We ran r2SCAN meta-GGA on YNi2Al3 (P6/mmm) and found that its energy of formation is -0.66 eV/atom.
We ran r2SCAN meta-GGA on GaFe15Ge4 (P4/mmm, No. 123) and found that its energy of formation is -0.09 eV/atom.